Computed values

* GeOP2Si [P21]: SevenNet-l3i5 (machine-learned potential) unit cell volume 183.0 Å³, number of atoms in the cell 10, volume per atom 18.30 Å³
* In3AlSbAs3 [R3m]: PET-OMat-S (machine-learned potential) unit cell volume (hexagonal axes) 714.2 Å³, number of formula units Z 3
* SbSmZr [I4/mmm]: r2SCAN unit cell volume 316.0 Å³, number of formula units Z 4
* Na3Sn2ClF6 [R-3c]: r2SCAN+rVV10 unit cell volume (hexagonal axes) 1178 Å³, number of atoms in the cell 72, volume per atom 16.36 Å³
* C6H2Br4 [P21/c]: PET-MAD-S 1.6+D3(BJ) (machine-learned potential) unit cell volume (24 atoms) 419.3 Å³
* GaS2Y [R-3m]: r2SCAN unit cell volume (hexagonal axes) 287.6 Å³, number of atoms in the cell 12
* bismuth tantalate (BiTaO4) [P21212]: HSE06 unit cell volume 163.8 Å³, number of formula units Z 2
* Nb2WZr [Fm-3m]: MS0 unit cell volume (16 atoms) 286.8 Å³
* C2Cs2Pd [P-3m1]: r2SCAN unit cell volume 147.3 Å³, number of atoms in the cell 5, volume per atom 29.47 Å³
* Hf3K2La2O10 [I4/mmm]: CHGNet 0.3.0 (machine-learned potential) unit cell volume (34 atoms) 518.8 Å³, volume per atom 15.26 Å³
* AgCu6Sn [P-6m2]: r2SCAN unit cell volume 107.5 Å³, number of formula units Z 1
* N2Zr3 [R-3c]: HSE12 unit cell volume (hexagonal axes) 426.9 Å³, number of atoms in the cell 30